{"compound": "Ru6GeSi", "space_group": "P4/mmm", "method": "PET-OMat-S (machine-learned potential)", "conventional cell volume (8 atoms) [Å³]": 111.0}
{"compound": "TcPt3O6", "space_group": "Cmmm", "method": "rev-vdW-DF2", "conventional cell volume (Z = 2) [Å³]": 230.7, "volume per atom [Å³]": 11.54}
{"compound": "CsGaO2", "space_group": "Fd-3m", "method": "r2SCAN", "conventional cell volume [Å³]": 594.6, "number of formula units Z": 8, "volume per atom [Å³]": 18.58}
{"compound": "rock-salt HfN", "space_group": "Fm-3m", "method": "PBE", "conventional cell volume (8 atoms) [Å³]": 92.65, "volume per atom [Å³]": 11.58}
{"compound": "FrAuS", "space_group": "Cmcm", "method": "rMS-RPBEl", "conventional cell volume [Å³]": 520.7, "number of atoms in the cell": 12}
{"compound": "Ca2VO3", "space_group": "P-3m1", "method": "r2SCAN", "remark": "not the ground state", "conventional cell volume [Å³]": 73.78, "number of formula units Z": 1}
{"compound": "B2 TiCo", "space_group": "Pm-3m", "method": "PBEsol", "conventional cell volume (Z = 1) [Å³]": 25.33, "volume per atom [Å³]": 12.66}
{"compound": "tetragonal LaOCl", "space_group": "P4/nmm", "method": "PBE0", "conventional cell volume [Å³]": 117.4, "number of atoms in the cell": 6, "volume per atom [Å³]": 19.57}
{"compound": "GaIn3O6", "space_group": "R-3", "method": "SevenNet-l3i5 (machine-learned potential)", "conventional cell volume (hexagonal axes) [Å³]": 388.8, "number of atoms in the cell": 30}
{"compound": "SnPtS2Se2", "space_group": "P3m1", "method": "r²SCAN+rVV10", "conventional cell volume (Z = 1) [Å³]": 134.2, "volume per atom [Å³]": 22.37}
{"compound": "IrCuAl4", "space_group": "P4/mmm", "method": "MACE-MPA-0 (machine-learned potential)", "conventional cell volume (Z = 1) [Å³]": 100.4, "volume per atom [Å³]": 16.74}
{"compound": "MgY3S", "space_group": "Pm-3m", "method": "MACE-MPA-0 (machine-learned potential)", "conventional cell volume (5 atoms) [Å³]": 141.7}